Meep, on r²SCAN with the gap of HSE06 run on InAl2N3 (Cmc21) finished: extinction ratio of the wire grid at 193 nm = 25.6 dB, TM transmittance of the wire-grid polarizer at 193 nm = 25 %